Crystal & Symmetry & Functional & Result \\
\hline
SiGe & P63/mmc & PET-OMAD-S (machine-learned potential) & conventional cell volume 70.34 Å³; number of atoms in the cell 4; volume per atom 17.59 Å³ \\
Sn2SiGeO8 & Imm2 & PBEsol & cell volume 250.3 Å³; number of atoms in the cell 24; volume per atom 10.43 Å³ \\
Lu$_2$Te$_3$ & #70 & r2SCAN+D4 & conventional cell volume (80 atoms) 2626 Å³ \\
Ga3BN2P2 & P3m1 & LAK & conventional cell volume 112.3 Å³; number of formula units Z 1 \\
Rb$_2$P$_2$S$_6$ & #71 & HSE06 & volume of the conventional unit cell 599.4 Å³; number of formula units Z 2; volume per atom 29.97 Å³ \\
Rb$_3$AcU$_2$Te$_6$ & #12 & r2SCAN+rVV10 & unit-cell volume (24 atoms) 970.8 Å³ \\
Sb$_3$AsS$_4$Br$_3$Cl & #1 & r2SCAN+rVV10 & unit cell volume 316.4 Å³; number of atoms in the cell 12 \\
Mo$_4$Cr$_3$WMn$_4$Si$_4$ & #215 & PBEsol & volume of the conventional unit cell (Z = 1) 197.8 Å³ \\